PBE gives NiCr2O4 in Imma a unit-cell volume (28 atoms) of 288.1 Å³.
SevenNet-0 (machine-learned potential) predicts that AsSe3Sn2Te in C2, no. 5 has a unit-cell volume (28 atoms) of 834.2 Å³.
GFN1-xTB (tight binding) predicts that bcc Ag has a unit-cell volume of 38.13 Å³, a number of atoms in the cell of 2 and a volume per atom of 19.07 Å³.
PBEsol predicts that B3BaP5 in P-421m, no. 113 has a unit-cell volume of 291.2 Å³ and a number of formula units Z of 2.
SevenNet-0 (machine-learned potential) gives Ag2PdSn in Pm a unit-cell volume (8 atoms) of 147.3 Å³ and a volume per atom of 18.42 Å³.
PET-OMat-S (machine-learned potential) predicts that AlCu3Mn2 in P4mm, no. 99 has a unit-cell volume of 76.95 Å³, a number of formula units Z of 1 and a volume per atom of 12.82 Å³.
TPSS predicts that zincblende AsGa has a unit-cell volume of 186.4 Å³ and a number of formula units Z of 4.
r2SCAN+U gives BCu6FGe5O17 in P1, no. 1 a unit-cell volume (30 atoms) of 501.6 Å³.
SevenNet-0 (machine-learned potential) predicts that NiAuSn8 in C222 has a unit-cell volume of 495.1 Å³ and a number of atoms in the cell of 20.
BEEF-vdW gives H3O6RbSe2 in P212121, no. 19 a unit-cell volume (48 atoms) of 752.6 Å³.
PET-MAD-S 1.6 (machine-learned potential) predicts that V4W in R-3m, no. 166 has a unit-cell volume (hexagonal axes) of 211.4 Å³ and a number of atoms in the cell of 15.
PBEsol predicts that B4PSb3 in P-43m, no. 215 has a unit-cell volume (Z = 1) of 129.0 Å³ and a volume per atom of 16.12 Å³.
PET-OMAD-S (machine-learned potential) gives CN4Ti2 in P-3m1, no. 164 a unit-cell volume of 72.25 Å³ and a number of atoms in the cell of 7.
PBEsol predicts that K2NO6P in Pm, no. 6 has a unit-cell volume of 171.6 Å³, a number of atoms in the cell of 10 and a volume per atom of 17.16 Å³.
r2SCAN predicts that Cu4NaTe3 in P-6m2, no. 187 has a unit-cell volume (Z = 1) of 177.0 Å³.
MS2 predicts that γ-CuI in F-43m has a unit-cell volume (8 atoms) of 214.7 Å³.